First-principles data

KYP2O7 (P21/c) by DFT-r2SCAN -> mean onsite force constant of the potassium atoms 26 N/m, mean onsite force constant of the yttrium atoms 259 N/m, mean onsite force constant of the phosphorus atoms 1033 N/m, mean onsite force constant of the oxygen atoms 355 N/m
β-TeI (C2/m) by r²SCAN+rVV10 -> mean onsite force constant of the tellurium atoms 87 N/m, mean onsite force constant of the iodine atoms 46 N/m
Ba3FeRu2O9 (P63/mmc) by r²SCAN+U -> mean onsite force constant of the barium atoms 92 N/m, mean onsite force constant of the iron atoms 161 N/m, mean onsite force constant of the ruthenium atoms 497 N/m, mean onsite force constant of the oxygen atoms 157 N/m
Sc2O2(SeO3) (P21/c, no. 14) by DFT-r2SCAN -> mean onsite force constant of the scandium atoms 258 N/m, mean onsite force constant of the selenium atoms 554 N/m, mean onsite force constant of the oxygen atoms 221 N/m
magnesium indium tin selenide (MgIn4SnSe8) (R3m, no. 160) by r²SCAN+rVV10 -> mean onsite force constant of the magnesium atoms 77 N/m, mean onsite force constant of the indium atoms 95 N/m, mean onsite force constant of the tin atoms 91 N/m, mean onsite force constant of the selenium atoms 91 N/m
Sr3FeN3 (Cmcm) by DFT-r2SCAN -> mean onsite force constant of the strontium atoms 105 N/m, mean onsite force constant of the iron atoms 328 N/m, mean onsite force constant of the nitrogen atoms 147 N/m
HfSeS (P3m1, no. 156) by r²SCAN+rVV10 -> mean onsite force constant of the hafnium atoms 175 N/m, mean onsite force constant of the selenium atoms 130 N/m, mean onsite force constant of the sulfur atoms 134 N/m
rocksalt lutetium monosulfide by DFT-r2SCAN -> mean onsite force constant of the lutetium atoms 105 N/m, mean onsite force constant of the sulfur atoms 154 N/m
CrPTeS3 (C2/m, no. 12) by r²SCAN+rVV10 -> mean onsite force constant of the chromium atoms 179 N/m, mean onsite force constant of the phosphorus atoms 321 N/m, mean onsite force constant of the tellurium atoms 121 N/m, mean onsite force constant of the sulfur atoms 157 N/m
potassium magnesium zinc selenide (K2MgZn2Se4) (C2/m, no. 12) by r²SCAN+rVV10 -> mean onsite force constant of the potassium atoms 30 N/m, mean onsite force constant of the magnesium atoms 60 N/m, mean onsite force constant of the zinc atoms 96 N/m, mean onsite force constant of the selenium atoms 97 N/m
lithium radium yttrium sulfide (LiRaYS3) (Cmcm, no. 63) by DFT-r2SCAN -> mean onsite force constant of the lithium atoms 63 N/m, mean onsite force constant of the radium atoms 63 N/m, mean onsite force constant of the yttrium atoms 135 N/m, mean onsite force constant of the sulfur atoms 92 N/m
KP (P212121) by r²SCAN+rVV10 -> mean onsite force constant of the potassium atoms 35 N/m, mean onsite force constant of the phosphorus atoms 121 N/m